Calculated properties

Calculations on TiPrGe (P4/nmm) with PET-OMat-S (machine-learned potential) yield a unit cell volume of 138.0 Å³ and a number of formula units Z of 2.

Calculations on NiPd₂IrGe₂ (P-4m2) with PET-OMat-S (machine-learned potential) yield a cell volume V of 89.53 Å³ and a number of atoms in the cell of 6.